Formula, Space group, Case, Theory, Remark, Result
beta-NaFeO2-type cadmium germanium nitride, -, antimony substituting for germanium (SbGe), DD-RSH-CAM, -, transition level above valence band (+1/0) 2.51 eV; transition level below conduction band (+1/0) 0.02 eV
alpha-AgGaO2, R-3m, Ga on Ag's site, HSE, further charges may be stable, transition level above valence band (+2/+1) 0.91 eV; transition level below conduction band (+2/+1) 1.10 eV; transition level above valence band (+1/0) 1.02 eV; transition level below conduction band (+1/0) 1.00 eV
Ga₂O₃ glass, -, "oxygen self-interstitial (Oᵢ), mean over sites", r²SCAN, the same calculation in HSE06 failed its lab check; a learned potential made the glass, transition level above valence band (+1/0) 0.66 eV; transition level above valence band (0/-1) 1.49 eV; transition level above valence band (-1/-2) 1.14 eV; transition level above valence band (0/-2) 1.31 eV; transition level above valence band (+1/-2) 1.10 eV
B4 magnesium selenide, -, selenium self-interstitial (Seᵢ), DD-RSH-CAM, -, transition level above valence band (+2/+1) 0.98 eV; transition level below conduction band (+2/+1) 3.65 eV; transition level above valence band (+1/0) 1.11 eV; transition level below conduction band (+1/0) 3.52 eV; transition level above valence band (0/-2) 3.40 eV; transition level below conduction band (0/-2) 1.23 eV
InGaZnO4, P2/m, "vacancy of O next to a vacancy of O, an ordered alloy", r²SCAN, v_O–v_O(+4) may not be converged, transition level above valence band (+4/+2) 0.82 eV
half-Heusler ZrRhSb, -, nitrogen substituting for antimony (NSb), r2SCAN with HSE06 band edges, -, transition level above valence band (0/-1) 0.57 eV; transition level below conduction band (0/-1) 0.97 eV; transition level above valence band (-1/-2) 0.79 eV; transition level below conduction band (-1/-2) 0.75 eV; transition level above valence band (-2/-3) 1.04 eV; transition level below conduction band (-2/-3) 0.49 eV
Sr3Ga2P4, C2/c, "Li on Sr's site, site 4e at 0 0.1 0.25", HSE, -, transition level above valence band (+1/-1) 0.35 eV; transition level below conduction band (+1/-1) 1.43 eV
CaAl2O4, P21/m, interstitial Al, HSE, -, transition level above valence band (+3/+2) 3.19 eV; transition level below conduction band (+3/+2) 3.69 eV; transition level above valence band (+2/+1) 3.91 eV; transition level below conduction band (+2/+1) 2.97 eV; transition level above valence band (+1/0) 6.11 eV; transition level below conduction band (+1/0) 0.77 eV